Formula  Symmetry  Theory  Elastic stiffness coefficient c44 [GPa]  Poisson's ratio νH in the Hill approximation  Empirical-model Hv [GPa]  Longitudinal sound speed in the polycrystalline material [km/s]  Polycrystalline shear wave velocity [km/s]  θD from the mean sound velocity [K]
GeSi2  P3m1  PET-OMAD-S (machine-learned potential)  42.45  0.253  7.172  6.477  3.723  447.6